DFT results

Experiment gives ZnAl2O4 (Fd-3m) a static permittivity of 8.5 (spinel, ceramic, microwave frequency).
Task: estimate the r²SCAN+D4 result for ZnAl2O4 spinel (space group Fd-3m).
Answer: static relative permittivity 8.5

Task: estimate the r²SCAN+U and HSE06 result for GaCrO3 (space group C2/c).
Answer: frequency of the strongest IR mode 571 1/cm, maximum IR mode intensity 640 km/mol, sum of infrared (IR) band intensities 3418 km/mol and highest LO frequency of the IR-active modes 803 1/cm

Q: What does HSE12s give for Ni₂Si₃ (space group P6₃/mmc, no. 194)?
A: The N(E) within ~0.4 eV of EF is 0.224 states/eV per atom.

Q: What does r²SCAN+rVV10 give for InGeSe glass (atomic ratio In:Ge:Se = 13:22:65) (remark: a learned potential made the glass; its conductivities tend to be high)?
A: The Cahill minimum lattice thermal conductivity at 300 K is 0.29 W/m-K, the Cahill–Pohl κ_min in the high-temperature limit is 0.30 W/m-K, the longitudinal sound speed cL is 2.44 km/s and the transverse elastic wave velocity is 1.32 km/s.

In the lab, ZrSSe (P-3m1) shows a band gap of 1.46 eV (single crystal, n-type, approximate).
Task: estimate the rev-vdW-DF2 result for ZrSSe (space group Cm, no. 8).
Answer: computed energy gap 0.21 eV

Q: What does DFT-r2SCAN give for BaMg₂(PO₄)₂ (space group R3̄, no. 148) (T/K = 600)?
A: The cubic anharmonicity of the forces at classical thermal amplitudes as a percentage of the harmonic term is 19, the percentage share of four-phonon interactions in the scattering of heat-conducting phonons is 16 and the percentage contribution of tunneling to thermal conductivity is 20.

Task: estimate the DFT-r2SCAN result for Zn₃Ga₃Al₂ (space group P1̄, no. 2).
Answer: bulk modulus 62 GPa

Q: What does DFT-r2SCAN give for YScPdPt (space group F4̄3m, no. 216)?
A: The first-neighbor distance r(Sc–Pd) is 2.94 angstrom, the first-neighbor distance r(Y–Pd) is 2.94 angstrom and the first-neighbor distance r(Y–Pt) is 2.94 angstrom.

Task: estimate the DFT-r2SCAN result for CaNiAgGe (space group P4/nmm).
Answer: σ_abs/V for a small spherical nanoparticle in water at λ = 400–700 nm 30 μm²/μm³ and σ_abs/V for a small spherical nanoparticle in water at λ = 700–1350 nm 6.3 μm²/μm³

Task: estimate the r²SCAN+rVV10 result for Cs2SrPa2S7 (space group I4/mmm).
Answer: heat of formation -1.87 eV per atom

Q: What does DFT-r2SCAN give for Tl₂Fe₃S₄ (space group Ibam, no. 72)?
A: The electron effective mass along the b axis is 1.7 m_e, the effective electron mass in the c direction is 9.8 m_e and the electron effective mass along a is 18 m_e.

Task: estimate the DFT-PBEsol result for ScTi₂N₂ (space group Immm, no. 71).
Answer: heat of formation -1.69 eV per atom

Task: estimate the DFT-r2SCAN result for LaYInSn (space group Amm2, no. 38).
Answer: 44 component of the elastic stiffness tensor in Voigt notation 28.8 GPa, 55 component of the elastic stiffness tensor in Voigt notation 23.1 GPa and 66 component of the elastic stiffness tensor in Voigt notation 60.6 GPa

Q: What does DFT-r2SCAN give for MgAg2SiTe4 (space group I-42m) (remark: without LO-TO splitting)?
A: The maximum zone-center phonon frequency (no LO-TO splitting) is 350 1/cm.

Task: estimate the r²SCAN+rVV10 result for tantalum(IV) chloride (TaCl₄) (space group C2/m, no. 12) (T/K = 300).
Answer: 50% thermal conductivity accumulation frequency 46 1/cm and 90% thermal conductivity accumulation frequency 125 1/cm

Q: What does r²SCAN+rVV10 give for CsMgPdCl₆ (space group C2, no. 5)?
A: The effective mass of holes at 4° to the a-axis is 6.2 m_e, the b-axis hole mass mh,b is 18 m_e and the hole eff. mass (4° from ab-plane normal) is 39 m_e.

Task: estimate the PET-OMAD-S (machine-learned potential) result for RbCsAu4AsP (space group F222) (remark: doubtful: it relaxed to a cell whose proportions differ from the given one's by over 8%).
Answer: atomic volume 31.6 Å³/atom

Q: What does r²SCAN+U give for ZnNiFeF6 (space group P42nm)?
A: The electron effective mass in the ab plane is 0.52 m_e and the effective electron mass in the c direction is 0.47 m_e.

Task: estimate the DFT-r2SCAN result for Mg4SiS6 (space group Cc).
Answer: bulk modulus 41 GPa

Q: What does DFT-r2SCAN give for Ba3SrBiO6 (space group R-3)?
A: The r2SCAN gap without SOC is 0.77 eV.

Q: What does r²SCAN+rVV10 give for Ho₅PdSb₂ (space group Pnma, no. 62)?
A: The atomic volume is 26.1 Å³/atom.

Task: estimate the DFT-r2SCAN result for Zn₃Sn₂O₇ (space group Cmc2₁, no. 36).
Answer: 11 component of the elastic stiffness tensor in Voigt notation 271 GPa, 12 component of the elastic stiffness tensor in Voigt notation 125 GPa, 13 component of the elastic stiffness tensor in Voigt notation 137 GPa, 22 component of the elastic stiffness tensor in Voigt notation 285 GPa, 23 component of the elastic stiffness tensor in Voigt notation 127 GPa and 33 component of the elastic stiffness tensor in Voigt notation 330 GPa

Task: estimate the MACE-MPA-0 (machine-learned potential) result for K3SbTe3 (space group R3m).
Answer: lowest zone-center optical phonon frequency (negative if imaginary) 39.35 1/cm

Q: What does r²SCAN with HSE06's shift give for SnGeSbSe glass (atomic ratio Sn:Ge:Sb:Se = 7:15:16:62) (remark: a learned potential made the glass)?
A: The index of refraction (n) for 1550 nm light is 2.895.